crystal & space group & case & functional & result \\
\hline
rhombohedral YC3O6H3 & R3m & Br_{O} (2-fold site), substitution level 1/12 & r2SCAN meta-GGA & net spin moment of the cell 1 μB \\
tetragonal NpOSe & P4/nmm & Sb_{Se}, substitution level 1/8 & r2SCAN meta-GGA & net spin moment of the cell 26.98 μB; largest spin moment on one atom 3.027 μB \\
BaAg2TiF8 & P2/m & Ga substituting for Ti, 1 in 4 & r2SCAN meta-GGA & net spin moment of the cell 1 μB; largest spin moment on one atom 0.118 μB \\
tetragonal Mg2ZrTiO6 & P4mm & vanadium dopant on a Ti site, substitution level 1/4 & DFT (PBEsol) & net spin moment of the cell 1 μB; largest spin moment on one atom 0.691 μB \\